## Bi2PdRhSr (P21/m)
r²SCAN+rVV10 results
energy above hull: 27 meV/atom
cohesive energy: 4.02 eV/atom
states at Fermi level: 0.49 per eV per atom
unenhanced Sommerfeld coefficient: 5.80 mJ/(mol K²)
density: 9.66 g/cm³
formation energy with spin-orbit coupling: -0.510 eV/atom

## Ni3IrPt4 (I4/mmm)
r2SCAN results
energy above hull: 54 meV/atom
cohesive energy: 5.53 eV/atom
states at Fermi level: 1.03 per eV per atom
unenhanced Sommerfeld coefficient: 19.52 mJ/(mol K²)
density: 17.62 g/cm³
formation energy with spin-orbit coupling: -0.054 eV/atom

## La6TeSe2S3 (C2/m)
r²SCAN+rVV10 results
energy above hull: 14 meV/atom
cohesive energy: 5.83 eV/atom
states at Fermi level: 0.44 per eV per atom
unenhanced Sommerfeld coefficient: 12.4 mJ/(mol K²)
density: 6.10 g/cm³
formation energy with spin-orbit coupling: -2.285 eV/atom

## Pt6Pd2Rh (C2/m)
r2SCAN results
energy above hull: 21 meV/atom
cohesive energy: 5.32 eV/atom
states at Fermi level: 1.33 per eV per atom
unenhanced Sommerfeld coefficient: 28.17 mJ/(mol K²)
density: 18.15 g/cm³
formation energy with spin-orbit coupling: -0.015 eV/atom